Crystal  Space group  Method  Remark  Result
TmMgSn  I4/mmm  r²SCAN with spin–orbit coupling  The undoped crystal's own electrons and holes change the coefficient by 10 μV/K or more up to 10²⁰ per cm³ at 300 K, up to 10²¹ at 600 K and up to 10²¹ at 900 K, and the second set's often at heavier doping and lower temperature too. Those values hang on the overlap, and on giving electrons and holes the same relaxation time. r2SCAN can close a real gap. In the DFT code and without spin-orbit coupling, HSE06 gives these bands no gap  ratio of electrical conductivity to relaxation time at 300 K without doping 190 ×10¹⁸ per Ω m s; ratio of electrical conductivity to relaxation time at 600 K without doping 190 ×10¹⁸ per Ω m s; ratio of electrical conductivity to relaxation time at 900 K without doping 200 ×10¹⁸ per Ω m s
CsRbK2OI2  I4mm  HSE  -  theoretical largest gap near EF 2.513 eV; theoretical energy separation between the highest filled and lowest empty states 2.513 eV